r2SCAN shifted to the HSE06 gap run on Sr₃AgBiO₆ [No. 167] finished: real part of the refractive index at 589 nm with the electric field perpendicular to c = 2.04, n (E ∥ c, λ = 589 nm) = 2.07
r2SCAN shifted to the HSE06 gap+SOC run on BaCa₄Te₅ [No. 12] finished: real part of the refractive index for E ∥ b at 589 nm = 2.62, index of refraction at 589 nm along a principal axis tilted 54° from a = 2.62, refractive index (589 nm, 25° from c) = 2.63
r2SCAN+rVV10 shifted to the HSE06 gap run on KCmSiS4 [P21] finished: refractive index (589 nm, nearly ⊥ ab plane) = 2.21, real part of the refractive index for E ∥ b at 589 nm = 2.26, index of refraction at 589 nm along a principal axis tilted 5° from a = 2.32
r2SCAN shifted to the HSE06 gap+SOC run on FrK₂I₃ [No. 164] finished: real part of the refractive index at 589 nm with the electric field perpendicular to c = 1.77, n (E ∥ c, λ = 589 nm) = 1.78
r2SCAN+rVV10 shifted to the HSE06 gap run on BaSn₂S₃ [No. 15] finished: index of refraction at 589 nm along a principal axis tilted 22° from a = 3.33, real part of the refractive index for E ∥ b at 589 nm = 3.57, refractive index (589 nm, 41° from c) = 3.90
r2SCAN shifted to the HSE06 gap run on hexagonal lanthanum(III) oxide [No. 164] finished: real part of the refractive index at 589 nm with the electric field perpendicular to c = 2.08, n (E ∥ c, λ = 589 nm) = 2.06 [measured: refractive index = 2, refractive index = 1.89 (at 2000 nm)]
r2SCAN shifted to the HSE06 gap run on Mn₂Zr₃S₈ [No. 12] finished: refractive index (589 nm, 26° from c) = 3.44, index of refraction at 589 nm along a principal axis tilted 31° from a = 3.60, real part of the refractive index for E ∥ b at 589 nm = 3.69
r2SCAN shifted to the HSE06 gap run on Rb₂TlNpO₆ [No. 139] finished: real part of the refractive index at 589 nm with the electric field perpendicular to c = 2.10, n (E ∥ c, λ = 589 nm) = 2.16
r2SCAN shifted to the HSE06 gap run on PbCH₅SBr₃ [No. 6] finished: refractive index (589 nm, 21° from c) = 2.15, index of refraction at 589 nm along a principal axis tilted 16° from a = 2.28, real part of the refractive index for E ∥ b at 589 nm = 2.29
r2SCAN shifted to the HSE06 gap run on Na₆SnO₅ [No. 107] finished: real part of the refractive index at 589 nm with the electric field perpendicular to c = 1.73, n (E ∥ c, λ = 589 nm) = 1.71
r2SCAN shifted to the HSE06 gap run on CuZnGe2O6 [C2/c] finished: real part of the refractive index for E ∥ b at 589 nm = 1.85, index of refraction at 589 nm along a principal axis tilted 25° from a = 1.85, refractive index (589 nm, 39° from c) = 1.90
r2SCAN shifted to the HSE06 gap run on NaLaCr2O8 [I-4m2] finished: real part of the refractive index at 589 nm with the electric field perpendicular to c = 2.08, n (E ∥ c, λ = 589 nm) = 2.22
r2SCAN+rVV10 shifted to the HSE06 gap run on CsCmSe2 [R-3m] finished: real part of the refractive index at 589 nm with the electric field perpendicular to c = 2.57, n (E ∥ c, λ = 589 nm) = 2.40
r2SCAN+rVV10 shifted to the HSE06 gap run on RuOF2 [Pca21] finished: refractive index n along [100] at λ = 589 nm = 3.14, real part of the refractive index for E ∥ b at 589 nm = 3.07, n (E ∥ c, λ = 589 nm) = 3.34
r2SCAN+U shifted to the HSE06 gap run on NiAsO₄·H₂O [No. 15] finished: refractive index (589 nm, 53° from c) = 1.96, real part of the refractive index for E ∥ b at 589 nm = 2.26, index of refraction at 589 nm along a principal axis tilted 29° from a = 2.42
r2SCAN+rVV10 shifted to the HSE06 gap run on C₁₀H₈N₂O₄ [No. 4] finished: real part of the refractive index for E ∥ b at 589 nm = 1.61, index of refraction at 589 nm along a principal axis tilted 36° from a = 1.94, refractive index (589 nm, 54° from c) = 1.97
r2SCAN shifted to the HSE06 gap run on CrVO4-type aluminum orthophosphate finished: refractive index n along [100] at λ = 589 nm = 1.66, real part of the refractive index for E ∥ b at 589 nm = 1.66, n (E ∥ c, λ = 589 nm) = 1.68 [measured: AlPO4 (berlinite, P3121): refractive index = 1.529 (at 589 nm, along c); AlPO4 (rhombohedral): refractive index = 1.5247 (single crystal, at 589 nm, in the basal plane, 298 K)]
r2SCAN+rVV10 shifted to the HSE06 gap run on C₇H₅F₂NO [No. 4] finished: refractive index (589 nm, 32° from c) = 1.55, index of refraction at 589 nm along a principal axis tilted 40° from a = 1.85, real part of the refractive index for E ∥ b at 589 nm = 1.89
r2SCAN+U+rVV10 shifted to the HSE06 gap run on Ni(UO₂)₂(PO₄)₂·12H₂O [No. 2] finished: refractive index n at 18° from [010] (λ = 589 nm) = 1.57, index of refraction at 589 nm along a principal axis tilted 17° from a = 1.58, refractive index (589 nm, nearly ⊥ ab plane) = 1.66
r2SCAN shifted to the HSE06 gap run on TlNb(PO₄)₂ [No. 12] finished: real part of the refractive index for E ∥ b at 589 nm = 1.88, refractive index (589 nm, 40° from c) = 1.89, index of refraction at 589 nm along a principal axis tilted 43° from a = 1.93
r2SCAN+U+rVV10 shifted to the HSE06 gap run on NaLi₂TiBr₆ [No. 1] finished: refractive index n at 63° from [010] (λ = 589 nm) = 1.94, refractive index (589 nm, 20° from c) = 1.96, index of refraction at 589 nm along a principal axis tilted 27° from a = 1.98
r2SCAN+U shifted to the HSE06 gap run on MgV(CO₃)₂ [No. 148] finished: real part of the refractive index at 589 nm with the electric field perpendicular to c = 1.83, n (E ∥ c, λ = 589 nm) = 1.61
r2SCAN+rVV10 shifted to the HSE06 gap run on RbEuBr₃ [No. 140] finished: real part of the refractive index at 589 nm with the electric field perpendicular to c = 1.72, n (E ∥ c, λ = 589 nm) = 1.73
r2SCAN shifted to the HSE06 gap run on Sr₆N₃Br₂Cl [No. 164] finished: real part of the refractive index at 589 nm with the electric field perpendicular to c = 2.19, n (E ∥ c, λ = 589 nm) = 2.20
r2SCAN+rVV10 shifted to the HSE06 gap run on C13H10Br2N2O [C2/c] finished: refractive index (589 nm, 26° from c) = 1.71, real part of the refractive index for E ∥ b at 589 nm = 1.82, index of refraction at 589 nm along a principal axis tilted 29° from a = 2.14
r2SCAN+U shifted to the HSE06 gap run on FrMnMo₂O₈ [No. 12] finished: index of refraction at 589 nm along a principal axis tilted 11° from a = 1.84, refractive index (589 nm, 10° from c) = 1.89, real part of the refractive index for E ∥ b at 589 nm = 1.89
r2SCAN+rVV10 shifted to the HSE06 gap run on dysprosium(III) iodide [No. 12] finished: refractive index at 589 nm normal to the ab plane = 2.15, refractive index n along [100] at λ = 589 nm = 2.20, real part of the refractive index for E ∥ b at 589 nm = 2.20
r2SCAN+rVV10 shifted to the HSE06 gap run on Sr₃CdBr₆Cl₂ [No. 12] finished: refractive index (589 nm, 21° from c) = 1.77, index of refraction at 589 nm along a principal axis tilted 18° from a = 1.80, real part of the refractive index for E ∥ b at 589 nm = 1.80
r2SCAN shifted to the HSE06 gap run on GaCr₅Se₈ [No. 12] finished: refractive index (589 nm, 13° from c) = 3.10, real part of the refractive index for E ∥ b at 589 nm = 3.54, index of refraction at 589 nm along a principal axis tilted 29° from a = 3.90
r2SCAN shifted to the HSE06 gap run on SbO₂(OH) [No. 43] finished: refractive index n along [100] at λ = 589 nm = 1.71, real part of the refractive index for E ∥ b at 589 nm = 1.69, n (E ∥ c, λ = 589 nm) = 1.69
r2SCAN+rVV10 shifted to the HSE06 gap run on RaPb₃Se₄ [No. 65] finished: refractive index n along [100] at λ = 589 nm = 4.38, real part of the refractive index for E ∥ b at 589 nm = 4.46, n (E ∥ c, λ = 589 nm) = 4.41
r2SCAN+rVV10 shifted to the HSE06 gap run on K3USn2Se6 [C2/m] finished: refractive index at 589 nm normal to the ab plane = 2.62, refractive index n at 27° from [010] (λ = 589 nm) = 3.12, index of refraction at 589 nm along a principal axis tilted 27° from a = 3.19